Task: estimate the r2SCAN+rVV10 result for HgCdSe2 in R3m.
Answer: conventional cell volume (hexagonal axes) 688.7 Å³ and number of formula units Z 6

Q: What does r2SCAN+rVV10 give for Na8SO3 in Pm-3m?
A: The conventional cell volume is 190.1 Å³ and the number of formula units Z is 1.

Q: What does r2SCAN+rVV10 give for NaAcOTe in P4/nmm?
A: The conventional cell volume is 202.2 Å³ and the number of atoms in the cell is 8.

Task: estimate the SevenNet-l3i5 (machine-learned potential) result for CoTiAl in F-43m.
Answer: conventional cell volume (12 atoms) 202.1 Å³ and volume per atom 16.84 Å³

Task: estimate the r²SCAN result for Cu3Zn2O5 in P2.
Answer: conventional cell volume 896.8 Å³ and number of formula units Z 8

Q: What does r²SCAN give for CuPt-ordered InGaP2?
A: The conventional cell volume (hexagonal axes) is 275.8 Å³ and the number of formula units Z is 3.

Task: estimate the AM05 result for YNi3 in Pm-3m.
Answer: conventional cell volume 54.58 Å³ and number of atoms in the cell 4

Task: estimate the r2SCAN+D4 result for AlI2Cl in Cmc21.
Answer: conventional cell volume 643.4 Å³ and number of formula units Z 4

Q: What does r2SCAN0 give for Y16Al15TiO48 in P-1?
A: The conventional cell volume (80 atoms) is 808.0 Å³ and the volume per atom is 10.10 Å³.

Q: What does GGA-PBEsol give for Ru2Ni4Al2C in P4/mmm?
A: The conventional cell volume (Z = 1) is 102.9 Å³.

Q: What does vdW-DF-cx give for B2 YSb?
A: The conventional cell volume is 53.75 Å³ and the number of atoms in the cell is 2.

Task: estimate the GGA-PBEsol result for PbMg4Se5 in Imm2.
Answer: conventional cell volume (20 atoms) 564.6 Å³ and volume per atom 28.23 Å³

Q: What does GGA-PBE give for zinc-blende YN?
A: The conventional cell volume (Z = 4) is 146.9 Å³.

Task: estimate the GGA-PBE result for CdZn3Se4 in P3m1.
Answer: conventional cell volume 200.7 Å³, number of formula units Z 1 and volume per atom 25.09 Å³

Task: estimate the r²SCAN result for BaN6 in Fddd.
Answer: conventional cell volume (Z = 8) 965.0 Å³ and volume per atom 17.23 Å³

Task: estimate the GGA-PBEsol result for ZrPd2CoSi4 in Pm.
Answer: conventional cell volume (Z = 1) 115.6 Å³

Q: What does r²SCAN give for TiFe6Al in P4/mmm?
A: The conventional cell volume (8 atoms) is 98.88 Å³ and the volume per atom is 12.36 Å³.

Task: estimate the HSE result for Zn2GeO4 in R-3.
Answer: conventional cell volume (hexagonal axes) 1693 Å³ and number of formula units Z 18

Q: What does r²SCAN give for Hf2Pt2InBi in I-42d?
A: The conventional cell volume is 527.5 Å³ and the number of formula units Z is 4.

Q: What does PET-OMAD-S (machine-learned potential) give for Ga4BN2P3 in R3m?
A: The conventional cell volume (hexagonal axes) is 457.6 Å³, the number of formula units Z is 3 and the volume per atom is 15.25 Å³.

Task: estimate the r2SCAN+rVV10 result for K2PtCl4 in P4/mmm.
Answer: conventional cell volume (Z = 1) 195.7 Å³

Q: What does GGA-PBEsol give for Cd2Zn3S3Se2 in R3m?
A: The conventional cell volume (hexagonal axes) is 679.5 Å³ and the number of atoms in the cell is 30.

Q: What does HSE06+D3 give for Se2Te in C2?
A: The conventional cell volume is 184.0 Å³ and the number of atoms in the cell is 6.

Task: estimate the rVV10 result for C18H8N4Te2 in C2/m.
Answer: conventional cell volume 704.2 Å³, number of atoms in the cell 64 and volume per atom 11.00 Å³